| Crystal | Space group | Case | Functional | Result |
|---|---|---|---|---|
| Ce3GaBr3 | Pm-3m | - | r²SCAN+rVV10 | cohesion energy 4.41 eV per atom; electronic density of states at the Fermi level N(E_F) 0.54 per eV per atom; band value of the electronic specific heat coefficient 8.89 mJ/(mol K²); density ρ 5.49 g/cm³ |
| hexagonal MoRh5 intermetallic | P-62m | - | r2SCAN | hull distance 16 meV/atom; cohesion energy 5.64 eV per atom; electronic density of states at the Fermi level N(E_F) 1.06 per eV per atom; band value of the electronic specific heat coefficient 14.94 mJ/(mol K²); density ρ 12.14 g/cm³ |
| tetragonal VPt intermetallic | P4/mmm | - | PET-OMAD-S (machine-learned potential) | lowest zone-center optical phonon frequency (negative if imaginary) 176.1 cm^-1; average linear CTE at 300 K 7.914 ppm/°C; linear thermal expansion coefficient perpendicular to the c axis at 300 K 7.179 ppm/°C; linear thermal expansion coefficient parallel to the c axis at 300 K 9.382 ppm/°C; average Grüneisen parameter at 300 K 2.145; molar heat capacity at constant pressure and 300 K 47.30 J/(mol K) |
| Rh2CoAl | P3m1 | (11-20) surface, 6.7 Å film | PBEsol+DMFT | electronic heat capacity coefficient 36.892 mJ/(mol K²) |
| Co2ScO6 | P-31m | - | PBEsol+DMFT | electronic heat capacity coefficient 61.650 mJ/(mol K²) |
| CdAlCl4 | P-1 | - | r²SCAN+rVV10 | entropy of lattice vibrations at 50 K 43.2 J/(mol K); entropy of lattice vibrations at 100 K 96.0 J/(mol K); entropy of lattice vibrations at 200 K 172.2 J/(mol K); entropy of lattice vibrations at 298 K 223.8 J/(mol K); entropy of lattice vibrations at 600 K 322.8 J/(mol K); entropy of lattice vibrations at 1000 K 397.8 J/(mol K) |
| cubic TiFeRhAl intermetallic | F-43m | - | r2SCAN | entropy of lattice vibrations at 50 K 2.4 J/(mol K); entropy of lattice vibrations at 100 K 17.6 J/(mol K); entropy of lattice vibrations at 200 K 58.0 J/(mol K); entropy of lattice vibrations at 298 K 90.4 J/(mol K); entropy of lattice vibrations at 600 K 155.6 J/(mol K); entropy of lattice vibrations at 1000 K 205.6 J/(mol K) |
| tetragonal Ti4CN | I-4m2 | - | PBEsol+DMFT | electronic heat capacity coefficient 8.484 mJ/(mol K²) |
| rhombohedral rubidium neodymium selenide RbNdSe2 | R-3m | - | r²SCAN+rVV10 | isochoric heat capacity C_V at T = 50 K 48.4 J/(mol K); isochoric heat capacity C_V at T = 100 K 80.4 J/(mol K); isochoric heat capacity C_V at T = 200 K 94.4 J/(mol K); isochoric heat capacity C_V at T = 298 K 97.2 J/(mol K); isochoric heat capacity C_V at T = 600 K 99.2 J/(mol K); isochoric heat capacity C_V at T = 1000 K 99.6 J/(mol K) |
| monoclinic SrSe2F10 | C2/c | - | r²SCAN+rVV10 | isochoric heat capacity C_V at T = 50 K 65 J/(mol K); isochoric heat capacity C_V at T = 100 K 138 J/(mol K); isochoric heat capacity C_V at T = 200 K 228 J/(mol K); isochoric heat capacity C_V at T = 298 K 270 J/(mol K); isochoric heat capacity C_V at T = 600 K 308 J/(mol K); isochoric heat capacity C_V at T = 1000 K 318 J/(mol K) |
| SrBiO3 | P21/c | - | r²SCAN, harmonic | phonon entropy at 298 K calculated with r2SCAN 139.0 J/(mol K); ω_max(Γ) (r2SCAN, no LO-TO splitting) 559 cm^-1; max. imag. phonon freq. (r2SCAN, listed as negative, 0 if none) 0 cm^-1; r2SCAN-calculated lowest optical vibrational frequency at Γ (minus sign for imaginary modes) 60 cm^-1; mean phonon wavenumber at the r²SCAN level 245 cm^-1; zero-point energy (r2SCAN) 45.6 meV/atom |
| cubic scandium nickel platinum antimonide Sc4NiPt3Sb4 | P-43m | - | r2SCAN | average linear CTE at 300 K 9.016 ppm/°C; average Grüneisen parameter at 300 K 1.735; molar heat capacity at constant pressure and 300 K 286.3 J/(mol K); entropy (298.15 K) 403.1 J/(mol K) |
| gamma′-TaCo3 | - | - | r2SCAN | entropy of lattice vibrations at 50 K 6.4 J/(mol K); entropy of lattice vibrations at 100 K 31.2 J/(mol K); entropy of lattice vibrations at 200 K 80.8 J/(mol K); entropy of lattice vibrations at 298 K 116.4 J/(mol K); entropy of lattice vibrations at 600 K 183.2 J/(mol K); entropy of lattice vibrations at 1000 K 233.6 J/(mol K) |
| tetragonal MgCdSi2P4 | I-4 | - | PBEsol | average high-frequency dielectric constant 9.914; average linear CTE at 300 K 3.264 ppm/°C; average Grüneisen parameter at 300 K 0.463; molar heat capacity at constant pressure and 300 K 168.80 J/(mol K); entropy (298.15 K) 199.28 J/(mol K); directionally averaged long-wavelength refractive index 3.149 |
| orthorhombic Mg3Au2In intermetallic | Pmc21 | - | r2SCAN | hull distance 32 meV/atom; cohesion energy 2.85 eV per atom; electronic density of states at the Fermi level N(E_F) 0.27 per eV per atom; band value of the electronic specific heat coefficient 3.84 mJ/(mol K²); density ρ 8.22 g/cm³; DFT+SOC formation energy -0.471 eV per atom |
| monoclinic MgZn2TeO6 | C2/c | - | r2SCAN | isochoric heat capacity C_V at T = 50 K 29 J/(mol K); isochoric heat capacity C_V at T = 100 K 76 J/(mol K); isochoric heat capacity C_V at T = 200 K 146 J/(mol K); isochoric heat capacity C_V at T = 298 K 186 J/(mol K); isochoric heat capacity C_V at T = 600 K 229 J/(mol K); isochoric heat capacity C_V at T = 1000 K 242 J/(mol K) |